r²SCAN+D3(BJ)-ATM gives ZnInGaSe4 (space group I-4) a unit cell volume (Z = 2) of 354.2 Å³.

r2SCAN meta-GGA gives Mn₃Ga₂O₈ (space group C2/m, #12) a unit cell volume (26 atoms) of 294.1 Å³ and a volume per atom of 11.31 Å³.

r²SCAN+D3(BJ) gives GeBiSe₃ (space group P3̄1m, #162) a unit cell volume (Z = 2) of 279.9 Å³.

r2SCAN meta-GGA predicts that BaSr₃Pt₅ (space group Pbcm, #57) has a unit cell volume (72 atoms) of 1850 Å³ and a volume per atom of 25.70 Å³.

GGA-PBE predicts that Nb₆RhGe (space group Pm3̄, #200) has a unit cell volume (Z = 1) of 137.7 Å³.

r²SCAN+rVV10 predicts that NaLiCdSiSe₄ (space group Pc, #7) has a unit cell volume of 408.8 Å³ and a number of formula units Z of 2.

r2SCAN meta-GGA gives MgMo₂Ni₃ (space group P4/mmm, #123) a unit cell volume of 78.49 Å³, a number of formula units Z of 1 and a volume per atom of 13.08 Å³.

GGA-PBEsol predicts that aluminum arsenate (space group I4̄, #82) has a unit cell volume of 198.5 Å³, a number of atoms in the cell of 12 and a volume per atom of 16.54 Å³.

r²SCAN+rVV10 gives Ca4Sb2S (space group I-42d) a unit cell volume (Z = 4) of 780.6 Å³.

r2SCAN meta-GGA gives La₂Mg₁₄Ga₃ (space group R3̄m, #166) a unit cell volume (hexagonal axes, Z = 3) of 1296 Å³.

PET-OMAD-S (machine-learned potential) gives KLiZnTe₂ (space group I4̄m2, #119) a unit cell volume of 275.4 Å³ and a number of atoms in the cell of 10.

DFT-LDA predicts that inverse spinel magnesium indium sulfide (space group Imma, #74) has a unit cell volume (Z = 4) of 597.5 Å³.

GGA-PBE predicts that MoSCl (space group F-43m) has a unit cell volume (Z = 16) of 942.2 Å³.

PET-OMAD-S (machine-learned potential) predicts that Ga₅AlN₆ (space group P3m1, #156) has a unit cell volume (Z = 1) of 134.8 Å³ and a volume per atom of 11.23 Å³.

LDA+SOC predicts that CsUO₃Br (space group P2₁/m, #11) has a unit cell volume (Z = 2) of 264.3 Å³ and a volume per atom of 22.02 Å³.

PET-OMAD-S (machine-learned potential) predicts that NaCl2 (space group C2/m) has a unit cell volume (Z = 4) of 296.7 Å³.